At the DFT-PBEsol level, the (105) surface of NdNi2Si2 (I4/mmm) (no spin) shows a work function of 3.75 eV.